Simulation summary

| Crystal | Method | Remark | Result |
|---|---|---|---|
| La$_{2}$SiO$_{5}$ (100)/Ag (111) interface | r²SCAN+rVV10 with HSE06 band edges | - | electron barrier 3.04 eV |
| Rh (100) [Fm$\bar{3}$m]/GaN (11$\bar{2}$0) [P6$_{3}$mc] interface | r²SCAN+rVV10 with HSE06 band edges | this method failed a lab check: a barrier's change between two metals on one substrate | electron barrier 1.48 eV; hole barrier 1.72 eV |
| PtSe$_{2}$ monolayer in contact with Pt (111) | r²SCAN+rVV10 with HSE06 band edges | this method failed a lab check: a barrier's change between two contacts, against spectra | electron barrier 1.178 eV; hole barrier 0.563 eV |
| ZrBi/Si (111) contact | r²SCAN with HSE06 band edges | this method failed its lab check | electron barrier 0.38 eV; hole barrier 0.74 eV |
| VIr$_{3}$ (100) [Pm$\bar{3}$m]/MgCN$_{2}$ (01$\bar{1}$2) [R$\bar{3}$m] interface | r²SCAN+rVV10 with HSE06 band edges | this method failed a lab check: a barrier's change between two metals on one substrate | electron barrier 2.38 eV; hole barrier 2.65 eV |
| Pt$_{5}$Ga$_{3}$/ZnO (000$\bar{1}$) contact | r²SCAN with HSE06 band edges | this method failed its lab check | electron barrier 0.36 eV; hole barrier 2.14 eV |
| tetragonal zirconia-structured ZrO$_{2}$ (001)/Y (0001) interface | r²SCAN+rVV10 with HSE06 band edges | - | electron barrier 0.87 eV |
| TiRe/AlN (000$\bar{1}$) contact | r²SCAN with HSE06 band edges | this method failed its lab check | electron barrier 2.32 eV; hole barrier 3.29 eV |
| a-La$_{0.8}$Sr$_{0.2}$O$_{1.4}$/GaN | r²SCAN with hybrid band edges | a learned potential made the glass; this method failed a lab check: barrier for electrons | electron barrier 1.692 eV |
| Fm-3m NdSe(100) on I41/amd TaBO4(110) | r²SCAN+rVV10 with HSE06 band edges | this method failed a lab check: a barrier's change between two metals on one substrate; 4f levels left out | electron barrier 0.51 eV; hole barrier 4.78 eV |
| Nb$_{2}$O$_{5}$ (110)/Cu (001) interface | r²SCAN+rVV10 with HSE06 band edges | - | electron barrier 1.03 eV |
| Sc$_{3}$InN (100) [Pm$\bar{3}$m]/CdTe (110) [F$\bar{4}$3m] interface | r²SCAN+rVV10 with HSE06 band edges | this method failed a lab check: a barrier's change between two metals on one substrate | electron barrier -0.39 eV; hole barrier 1.68 eV |
| Ti$_{2}$GaC (0001) [P6$_{3}$/mmc]/ZnGa$_{2}$O$_{4}$ (111) [Fd$\bar{3}$m] interface | r²SCAN+rVV10 with HSE06 band edges | this method failed a lab check: a barrier's change between two metals on one substrate | electron barrier -0.18 eV; hole barrier 4.60 eV |